Simulation summary

| Formula | Space group | Theory | Result |
|---|---|---|---|
| K2Te5 | C2/m | GGA-PBEsol | cell volume 502.5 Å³; number of atoms in the cell 14; volume per atom 35.89 Å³ |
| PtVTi2 | P4/mmm, No. 123 | rev-vdW-DF2 | cell volume 60.47 Å³; number of formula units Z 1 |
| SnAuScLi | F-43m, No. 216 | PET-OMat-S (machine-learned potential) | cell volume 301.8 Å³; number of formula units Z 4; volume per atom 18.86 Å³ |
| SnRaH6 | R-3, No. 148 | GGA-PBEsol | cell volume (hexagonal axes) 307.2 Å³; number of atoms in the cell 24 |
| InNaSi2O6 | C2/c, No. 15 | r²SCAN | cell volume (Z = 4) 465.2 Å³ |
| Al31CdAs31Po | R3m, No. 160 | r2SCANh | cell volume (hexagonal axes) 4445 Å³; number of atoms in the cell 192 |
| ScMgNiRh | P4mm | r²SCAN | cell volume (4 atoms) 60.72 Å³ |
| Hf2BiKO6 | Fm-3m, No. 225 | MACE-MPA-0 (machine-learned potential) | cell volume (Z = 4) 560.9 Å³ |